Simulation summary

When Sr3Pd7Ag2 (C2/m) is calculated with DFT-r2SCAN, the lattice constant a is 9.600 Å, the b lattice parameter is 5.542 Å and the cell length c is 9.525 Å.